Computed values

| Crystal | Symmetry | System | Theory | Remark | Result |
|---|---|---|---|---|---|
| Y₂Se₂S (011) surface | Immm, no. 71 | terminated by Se over Y, from the bulk band edges | r2SCAN+rVV10 | - | VBM depth below vacuum 5.94 eV |
| CuPt-type InGaAs₂ | - | negative charge carriers (e⁻) | r2SCAN with spin–orbit coupling | The undoped crystal's own electrons and holes change the coefficient by 10 μV/K or more up to 10¹⁸ per cm³ at 600 K and up to 10¹⁹ at 900 K, and the second set's often at heavier doping and lower temperature too. Those values hang on the gap, and on giving electrons and holes the same relaxation time. r2SCAN usually makes a gap too narrow. HSE06 gives these bands a gap of 0.38 eV | Seebeck coefficient (1e+18 cm⁻³ doping, 300 K) -96 μV/K; Seebeck coefficient (1e+19 cm⁻³ doping, 300 K) -41 μV/K |
| NbCo₂B₂ | Cmc2₁, no. 36 | - | r2SCAN | metallic, and in good metals electrons carry most of the heat | bulk modulus divided by modulus of rigidity 1.86; longitudinal sound velocity 7.66 km s⁻¹; transverse sound velocity 4.28 km s⁻¹; average elastic wave velocity vm 4.77 km s⁻¹; characteristic Debye temperature Θ 667 K; κ_min 2.0 W m-1 K-1 |
| La₄Ti₅Si₄O₂₂ | C2/m, no. 12 | - | r2SCANh | - | maximum local magnetic moment 0.69 μB; magnetization 0.06 T |
| PbHgMnO4 | Imma | - | r2SCAN+U | - | formation energy -1.18 eV atom⁻¹ |
| CuMg₂InSe₄ | I-42m, no. 121 | light: 638, lifetime: 1, gap: HSE06, bands: semilocal | HSE06, with r2SCAN's spin-orbit correction | - | calculated energy gap of the cell's light-absorbing material 1.86 eV |
| Y₂IrO₆ | P4₂/mnm, no. 136 | - | r2SCAN | - | incompressibility 169 GPa |
| Ca3Ag4Ga2 | C2/m | - | r2SCAN | - | wavelength of the dip in reflectivity 720 nm; reflectivity at the dip wavelength 62 % |
| Si–La–Ti–O glass (19.1 at.% Si, 8.7 at.% La, 7 at.% Ti and 65.2 at.% O) | - | - | r2SCAN+rVV10 | a learned potential made the glass | harmonic cV at 500 K 0.667 J/g·K; harmonic cV at 600 K 0.701 J/g·K |
| BiCrS2 | P21/m | - | r2SCAN+rVV10 | - | abs(m_spin) on Cr (SOC) 2.68 μB |
| tetragonal SrCu₂O₂(100) deposited on rhombohedral LiCoO₂(0001) | - | - | r2SCAN+rVV10 with HSE06 band edges | - | barrier height for holes going from the film to the substrate 1.10 eV; barrier height for electrons going from the substrate to the film -0.0625 eV |
| InCrSe₂ | R3m, no. 160 | - | HSE06 | - | calculated band gap Eg 0.00 eV |
| CsCl-type IrGa | Pm-3m, no. 221 | - | r2SCAN | - | density of electronic states at εF 0.26 per eV per atom |
| BaSrH2Br4 | P1 | P1 order with 58% unlike pairs | r2SCAN | - | density ρ 3.971 g cm⁻³; average nearest-neighbor distance 2.464 Å; lattice parameter along the a axis 7.733 Å; b-axis length 8.498 Å; c-axis lattice parameter 11.46 Å |
| BaIrIn₆ (010) surface | Immm, no. 71 | - | r2SCAN | - | surface energy per unit area 0.65 J/m^2 |
| GdSi₂ contact to AlN(0001) | - | - | r2SCAN with HSE06 band edges | this method failed its lab check; 4f levels left out | n-type SBH 2.12 eV; p-type SBH 3.49 eV |